Calculated properties

formula	symmetry	case	functional	remark	result	experimental value
K2PdBr6	Fm-3m	-	r2SCAN+rVV10	-	principal EFG component Vzz at the K site 0.00 ×10²¹ V/m²; principal EFG component Vzz at the Pd site 0.00 ×10²¹ V/m²; principal EFG component Vzz at the Br site 54.3 ×10²¹ V/m²; (Vxx − Vyy)/Vzz at the Br site 0.00; magnitude of the Br quadrupole coupling constant 405 MHz; position of the highest-frequency peak in the bromine NQR spectrum 203 MHz	-
V2O5	Cc	-	r2SCAN	-	maximum thickness-shear electromechanical coupling coefficient k² 11.2 %; highest e31,f under substrate clamping 0.62 C/m2; (e31,f²/ε)_max 2.3 GPa	-
BPS4	P-42c	-	rev-vdW-DF2	-	ρ 2.24 g/cc; E_compound − E_competing phases 14 meV atom⁻¹	BPS4 (α, orthorhombic, I222): density 2.12 g/cm³ (calculated from measured lattice parameters, X-ray)
tetragonal Al₃Ru₂	I4/mmm	uniaxial [100] strain of +0.75%	HSE06	-	density of states within about 0.2 eV of the Fermi energy 0.186 states/eV per atom	-
NiRh3Zn2	Cmmm	-	r2SCAN	-	product of resistivity and electron mean free path along the least favourable axis 12.8 ×10⁻¹⁶ Ω m²; current spin polarisation P 44 %	-
monoclinic V₅TiC₆	C2/m	-	r2SCAN	-	real dielectric function ε1(633 nm) 13; imaginary permittivity ε″ at 633 nm 18	-
monoclinic Li₃NiCO₇P	P2₁/m	-	HSE06	-	computed lowest direct bandgap 5.66 eV	-
Sn2Ge3SeTe4	Imm2	-	HSE06	doubtful: the gap is so narrow that the bands may be inverted	hole effective mass (harmonic mean over directions) 0.116 m0	-